First-principles data

We ran DFT-r2SCAN on W₂Ru₂CN in Imm2, orthorhombic (lattice parameters set to Ti₂Ru₂CN values) and found that its mean distance to the nearest neighbour is 2.061 Å and its mean distance from the W site to its 3 nearest neighbours is 2.100 Å.
We ran DFT-r2SCAN on BaMg₂PtGa in P4/mmm, tetragonal and found that its interband ε2 (0.5 eV) is 15, its interband ε2 (0.75 eV) is 11, its interband ε2 (1 eV) is 13, its interband ε2 (1.25 eV) is 16, its interband ε2 (1.5 eV) is 15 and its interband ε2 (2 eV) is 17.
We ran DFT-r2SCAN on BaGe6 in Cmcm and found that its resistivity at 300 K is 42 μΩ cm.
We ran DFT-r2SCAN on MnCo₂ZnC in P4/mmm, tetragonal and found that its permittivity at 633 nm (ε1) is 5.7 and its permittivity at 633 nm (ε2) is 17.
We ran r²SCAN+U on Ra2ScUO6 in Fm-3m and found that its energy above hull is 0.0 meV/atom and its density is 8.69 g/cm³.
When Mg₂NbN₃ in Fddd, orthorhombic is calculated with DFT-r2SCAN, the volume is 10 Å³ per atom.
When Y₆AuIn₅ in Cmmm, orthorhombic is calculated with DFT-r2SCAN, the resistivity times mean free path along worst axis is 24.4 ×10⁻¹⁶ Ω m².
We ran r²SCAN+rVV10 on Cs₂PbCl₂F₂ in I4/mmm, tetragonal and found that its field gradient Vzz (Cl) is 3.85 ×10²¹ V/m², its field gradient's asymmetry (Cl) is 0.00, its quadrupole coupling size (Cl) is 7.61 MHz, its highest NQR line (Cl) is 3.81 MHz, its field gradient Vzz (F) is 4.75 ×10²¹ V/m² and its field gradient's asymmetry (F) is 0.13.
When YSc₂N₃ in Immm, orthorhombic is calculated with DFT-r2SCAN, the electron density of states mass is 0.63 m_e, the effective density of conduction states at 300 K is 1.3e+19 per cm³, the distance to the next conduction band is 1.39 eV, the hole mass is 0.47 m_e, the hole density of states mass is 0.73 m_e and the effective density of valence states at 300 K is 1.6e+19 per cm³.
We ran r²SCAN shifted to the HSE06 gap on AgCd2WO6 in C2/m and found that its refractive index at long wavelengths is 2.46, its electronic permittivity is 6.08, its birefringence at long wavelengths is 0.424, its birefringence at 589 nm is 0.719 and its onset of direct absorption at 1 per μm is 2.01 eV.
We ran r²SCAN+rVV10 on AlP (110) (F4̄3m) deposited on Bi₂O₂Se (103) (I4/mmm) and found that its work of separation is 1.31 J/m², its shortest distance across is 1.73 Å and its interface dipole is 0.76 eV.
We ran DFT-r2SCAN on LiCa2CuSeS2 in R3m and found that its bulk modulus is 61 GPa.
We ran r²SCAN+rVV10 on CsH2SI in Pmma and found that its energy above hull is 40 meV/atom, its cohesive energy is 2.78 eV/atom, its density is 2.98 g/cm³ and its formation energy with spin-orbit coupling is -0.781 eV/atom.
When In₂GeO in I4̄2d, tetragonal is calculated with SOGGA, the calculated band gap is 0.0 eV.
When LiBa₂AgH₆ in Fm3̄m, cubic is calculated with DFT-r2SCAN, the electron density of states mass is 1.2 m_e, the effective density of conduction states at 300 K is 3.4e+19 per cm³, the distance to the next conduction band is 0.03 eV, the hole mass is 0.28 m_e, the hole density of states mass is 0.59 m_e and the effective density of valence states at 300 K is 1.1e+19 per cm³.
When FeIn₃ in P4₂/mnm, tetragonal is calculated with DFT-PBEsol, the lowest optical phonon at the zone centre (negative if imaginary) is 45.56 cm⁻¹.